Simulation summary

r²SCAN gives rhombohedral Sc4Ru2PdIn (R-3m) an unscreened free-carrier plasma energy ħω_p of 3.83 eV, a minimum unscreened plasma energy over polarizations of 3.63 eV, a first (lowest) plasmon energy of 13.03 eV, an αs (opaque sample) of 42 %, a luminous transmittance of a 10 nm thick film of 33 % and a width of the energy range where the principal components of Re ε differ in sign of 0.00 eV. r²SCAN gives hexagonal La7Ir3 (P6_3mc) an unscreened free-carrier plasma energy ħω_p of 2.02 eV, a minimum unscreened plasma energy over polarizations of 1.85 eV, a first (lowest) plasmon energy of 10.98 eV, a plasmonic quality factor −ε1/ε2 at 633 nm of 0.27, an αs (opaque sample) of 40 % and a luminous transmittance of a 10 nm thick film of 29 %. r²SCAN gives Sc3IrIn3Sn2 (P-62m) an unscreened free-carrier plasma energy ħω_p of 2.74 eV, a first (lowest) plasmon energy of 13.64 eV, an αs (opaque sample) of 50 %, a luminous transmittance of a 10 nm thick film of 22 %, a width of the energy range where the principal components of Re ε differ in sign of 0.00 eV and an avg. Im ε_inter for λ from 800 to 2500 nm of 15. r²SCAN predicts that orthorhombic BaIrIn2 (Cmcm) has an unscreened free-carrier plasma energy ħω_p of 3.65 eV, a minimum unscreened plasma energy over polarizations of 2.56 eV, a first (lowest) plasmon energy of 10.97 eV, a plasmonic quality factor −ε1/ε2 at 633 nm of 0.24, an αs (opaque sample) of 44 % and a luminous transmittance of a 10 nm thick film of 34 %. r²SCAN predicts that tetragonal TaSiAs (P4/nmm) has an unscreened free-carrier plasma energy ħω_p of 2.84 eV, a minimum unscreened plasma energy over polarizations of 2.70 eV, a first (lowest) plasmon energy of 21.50 eV, an αs (opaque sample) of 52 %, a luminous transmittance of a 10 nm thick film of 22 % and a width of the energy range where the principal components of Re ε differ in sign of 0.00 eV. r²SCAN predicts that hexagonal YMg14Cu (P-6m2) has an unscreened free-carrier plasma energy ħω_p of 4.25 eV, a minimum unscreened plasma energy over polarizations of 2.61 eV, a first (lowest) plasmon energy of 11.07 eV, a plasmonic quality factor −ε1/ε2 at 633 nm of 1.7, an αs (opaque sample) of 17 % and a luminous transmittance of a 10 nm thick film of 25 %. r²SCAN gives hexagonal Mg2NbB6 (P6/mmm) an unscreened free-carrier plasma energy ħω_p of 4.26 eV, a minimum unscreened plasma energy over polarizations of 1.97 eV, a first (lowest) plasmon energy of 21.37 eV, an αs (opaque sample) of 54 % and a width of the energy range where the principal components of Re ε differ in sign of 0.77 eV. r²SCAN predicts that tetragonal LaCu4 (I4/mmm) has an unscreened free-carrier plasma energy ħω_p of 5.39 eV, a minimum unscreened plasma energy over polarizations of 5.10 eV, a first (lowest) plasmon energy of 11.59 eV, a plasmonic quality factor −ε1/ε2 at 633 nm of 0.45, an αs (opaque sample) of 33 % and a luminous transmittance of a 10 nm thick film of 31 %. r²SCAN gives cubic HfPdCu4 (F-43m) an unscreened free-carrier plasma energy ħω_p of 3.20 eV, a first (lowest) plasmon energy of 9.62 eV, an αs (opaque sample) of 40 %, a luminous transmittance of a 10 nm thick film of 18 % and an avg. Im ε_inter for λ from 800 to 2500 nm of 40. r²SCAN gives SrLa8Co4 (I4/m) an unscreened free-carrier plasma energy ħω_p of 2.22 eV, a minimum unscreened plasma energy over polarizations of 1.91 eV, a first (lowest) plasmon energy of 9.54 eV, a plasmonic quality factor −ε1/ε2 at 633 nm of 0.18, an αs (opaque sample) of 40 % and a luminous transmittance of a 10 nm thick film of 24 %. r²SCAN predicts that orthorhombic VRh3Zn2 (Cmmm) has an unscreened free-carrier plasma energy ħω_p of 2.23 eV, a minimum unscreened plasma energy over polarizations of 1.93 eV, a first (lowest) plasmon energy of 13.30 eV, an αs (opaque sample) of 41 %, a luminous transmittance of a 10 nm thick film of 11 % and a width of the energy range where the principal components of Re ε differ in sign of 0.00 eV. r²SCAN predicts that hexagonal YPd3Sn2 (P6_3/mmc) has an unscreened free-carrier plasma energy ħω_p of 5.02 eV, a minimum unscreened plasma energy over polarizations of 4.75 eV, a first (lowest) plasmon energy of 12.50 eV, a plasmonic quality factor −ε1/ε2 at 633 nm of 0.30, an αs (opaque sample) of 39 % and a luminous transmittance of a 10 nm thick film of 35 %. r²SCAN predicts that rhombohedral Sr4Au2Zn (R-3m) has an unscreened free-carrier plasma energy ħω_p of 3.21 eV, a minimum unscreened plasma energy over polarizations of 3.16 eV, a plasmonic quality factor −ε1/ε2 at 633 nm of 0.33, an αs (opaque sample) of 46 % and a luminous transmittance of a 10 nm thick film of 52 %. r²SCAN predicts that trigonal Na3Li4Sn2 (P-3m1) has an unscreened free-carrier plasma energy ħω_p of 2.93 eV, a minimum unscreened plasma energy over polarizations of 1.24 eV, a first (lowest) plasmon energy of 1.07 eV, an extent of the optically clear region above the plasmon energy of 0.00 eV, a plasmonic quality factor −ε1/ε2 at 633 nm of 0.22 and an αs (opaque sample) of 54 %. r²SCAN gives rhombohedral ScCuAu4Zn2 (R-3m) an unscreened free-carrier plasma energy ħω_p of 5.76 eV, a minimum unscreened plasma energy over polarizations of 4.35 eV, a first (lowest) plasmon energy of 11.53 eV, a plasmonic quality factor −ε1/ε2 at 633 nm of 0.71, an αs (opaque sample) of 30 % and a luminous transmittance of a 10 nm thick film of 29 %. r²SCAN gives tetragonal Sr2AgAu4Ga3 (P-4m2) an unscreened free-carrier plasma energy ħω_p of 5.25 eV, a minimum unscreened plasma energy over polarizations of 4.57 eV, a first (lowest) plasmon energy of 9.42 eV, a plasmonic quality factor −ε1/ε2 at 633 nm of 1.0, an αs (opaque sample) of 29 % and a luminous transmittance of a 10 nm thick film of 32 %. r²SCAN predicts that tetragonal CaPtIn6 (P4/mmm) has an unscreened free-carrier plasma energy ħω_p of 5.08 eV, a minimum unscreened plasma energy over polarizations of 4.84 eV, a first (lowest) plasmon energy of 11.73 eV, a plasmonic quality factor −ε1/ε2 at 633 nm of 0.06, an αs (opaque sample) of 34 % and a luminous transmittance of a 10 nm thick film of 15 %. r²SCAN gives Ti2AlO (P63/mmc) an unscreened free-carrier plasma energy ħω_p of 2.91 eV, a minimum unscreened plasma energy over polarizations of 2.34 eV, a first (lowest) plasmon energy of 15.83 eV, an αs (opaque sample) of 46 %, a luminous transmittance of a 10 nm thick film of 19 % and a width of the energy range where the principal components of Re ε differ in sign of 0.00 eV. r2SCAN+rVV10 predicts that tetragonal SrPd2Bi2 (P4/nmm) has an unscreened free-carrier plasma energy ħω_p of 3.98 eV, a minimum unscreened plasma energy over polarizations of 2.31 eV, a first (lowest) plasmon energy of 10.89 eV, a plasmonic quality factor −ε1/ε2 at 633 nm of 0.92, an αs (opaque sample) of 40 % and a luminous transmittance of a 10 nm thick film of 56 %. r2SCAN+rVV10 predicts that tetragonal BaCaRh2Si2 (P4mm) has an unscreened free-carrier plasma energy ħω_p of 2.90 eV, a minimum unscreened plasma energy over polarizations of 2.84 eV, a first (lowest) plasmon energy of 11.29 eV, an αs (opaque sample) of 51 %, a luminous transmittance of a 10 nm thick film of 37 % and a width of the energy range where the principal components of Re ε differ in sign of 0.00 eV. r²SCAN gives tetragonal Mn2CoIr (I-4m2) an unscreened free-carrier plasma energy ħω_p of 4.21 eV, a minimum unscreened plasma energy over polarizations of 4.11 eV, a first (lowest) plasmon energy of 22.07 eV, an αs (opaque sample) of 40 %, a luminous transmittance of a 10 nm thick film of 17 % and a width of the energy range where the principal components of Re ε differ in sign of 0.00 eV. r²SCAN gives hexagonal HfRuC (P-62m) an unscreened free-carrier plasma energy ħω_p of 4.13 eV, a minimum unscreened plasma energy over polarizations of 1.82 eV, a first (lowest) plasmon energy of 16.34 eV, an αs (opaque sample) of 49 %, a luminous transmittance of a 10 nm thick film of 20 % and a width of the energy range where the principal components of Re ε differ in sign of 0.39 eV. r²SCAN gives cubic Sc11Ir4 (Fm-3m) an unscreened free-carrier plasma energy ħω_p of 1.55 eV, an αs (opaque sample) of 53 %, a luminous transmittance of a 10 nm thick film of 26 % and an avg. Im ε_inter for λ from 800 to 2500 nm of 24. r²SCAN predicts that rhombohedral Sc4PdAg2Al (R-3m) has an unscreened free-carrier plasma energy ħω_p of 4.09 eV, a minimum unscreened plasma energy over polarizations of 3.49 eV, a first (lowest) plasmon energy of 12.05 eV, a plasmonic quality factor −ε1/ε2 at 633 nm of 0.09, an αs (opaque sample) of 44 % and a luminous transmittance of a 10 nm thick film of 37 %.